Calculated properties

1. Ba4InO (I41/a), (001) surface, 18.0 Å film: r²SCAN surface energy 0.36 J/m2
2. monoclinic TlGeBr2Cl (No. 8): HSE calculated least direct gap 1.37 eV, calculated band gap with spin-orbit coupling 1.32 eV, calculated least direct gap with spin-orbit coupling 1.32 eV
3. B1 scandium antimonide, valence-band holes: r²SCAN + spin-orbit coupling (remark: The undoped crystal's own electrons and holes change the coefficient by 10 μV/K or more up to 10²¹ per cm³ at 300 K, up to 10²¹ at 600 K and up to 10²¹ at 900 K, and the second set's often at heavier doping and lower temperature too. Those values, of which some even have their sign reversed, hang on the overlap, and on giving electrons and holes the same relaxation time. r2SCAN can close a real gap. HSE06 gives these bands no gap) Seebeck coefficient at 600 K (doping 1e+18 per cm³) -10 μV/K, Seebeck coefficient at 600 K (doping 1e+19 per cm³) -10 μV/K, Seebeck coefficient at 600 K (doping 1e+20 per cm³) -9 μV/K, Seebeck coefficient at 600 K (doping 1e+21 per cm³) -2 μV/K
4. monoclinic Sr2CaWO6, lithium incorporated on the calcium sublattice: r²SCAN with HSE06 band edges unpaired electrons (charge +1) 0.00, unpaired electrons (charge 0) 1, unpaired electrons (charge -1) 0.00
5. cubic NaSr4B3N6 (No. 229), evaluated at temperature T = 300 K: r²SCAN cubic forces at classical thermal displacements percent of harmonic 17, four phonon percent of heat carrying phonons scattering 12, tunnelling percent of conductivity 8
6. Ag2Zn (C2/c): r²SCAN states at the Fermi level 0.25 per eV per atom
7. monoclinic potassium thorium bromide (K2ThBr6) (No. 14): r²SCAN+rVV10 mean Bader charge (K) 0.86 e, mean Bader charge (Th) 2.44 e, mean Bader charge (Br) -0.69 e
8. orthorhombic scandium cobalt iridium boride (Sc2Co3Ir3B4) (No. 65): LAK density of states within about 0.4 eV of the Fermi level 0.435 states/eV per atom
9. tetragonal WFe4SiB2(1 1 0) surface (No. 140): r²SCAN surface energy 2.53 J/m2
10. trigonal hafnium titanium zirconium oxide (Hf3TiZr4O4) (No. 156): r²SCAN formation energy -1.88 eV/atom
11. AgGaSTe (Cc): HSE volume 25.9 Å³/atom
12. rhombohedral calcium molybdenum oxide (Ca3MoO6) (No. 148): an optimally tuned hybrid with spin-orbit coupling calculated band gap 4.64 eV
13. InGaAs2(112) [zincblende (110)] grown on Sr2NBr(10-14): r²SCAN+rVV10 work of separation 0.735 J/m², shortest distance across 2.24 Å, interface dipole 2.06 eV
14. triclinic Mn12O7F17 (No. 1): r²SCAN+U calculated least direct gap 0.60 eV
15. hexagonal Pd6Ge2S (No. 189): MACE-MPA-0 (machine-learned potential) (remark: doubtful: it relaxed to a cell whose proportions differ from the given one's by over 8%; without LO-TO splitting) highest zone-center phonon 208 cm-1
16. rhombohedral scandium polonide(01-12) surface (No. 166): r²SCAN work function 3.40 eV
17. beta-boric oxide (No. 36): r²SCAN calculated smallest direct gap 9.656 eV
18. tetragonal Ti-Fe-Al compound TiFeAl5 (No. 123): r²SCAN nearest neighbours (Fe–Al) 2.42 Å, nearest neighbours (Al–Al) 2.64 Å, nearest neighbours (Ti–Al) 2.82 Å
19. NbPS (Immm): r²SCAN electrons per atom (filled shells, Nb 4d) 4.1, electrons per atom (filled shells, P 3p) 3.5, band centre from the Fermi level (filled shells, P 3p) -4.74 eV, electrons per atom (filled shells, S 3p) 4.5, band centre from the Fermi level (filled shells, S 3p) -4.36 eV
20. orthorhombic magnesium rhodium boride (Mg3Rh4B2) (No. 65): r²SCAN shear modulus 68 GPa, Young's modulus 174 GPa
21. non-crystalline Si28P4.6O67.4: r²SCAN+rVV10 (remark: a learned potential made the glass; the cells have voids) mean Born charge (O) -1.56 e, mean Born charge (P) 3.36 e, mean Born charge (Si) 3.22 e
22. rhombohedral Si5CSn4 (No. 160): HSE density of states within about 0.2 eV of the Fermi level 0.032 states/eV per atom
23. SnSb2Te4(0001)/Si(111) stack, coincidence cell 2: r²SCAN+rVV10 with HSE06 band edges valence offset (film less substrate) 0.218 eV, conduction offset (film less substrate) -0.680 eV
24. orthorhombic Ca-Al compound CaAl2 (No. 74): r²SCAN states at the Fermi level 0.31 per eV per atom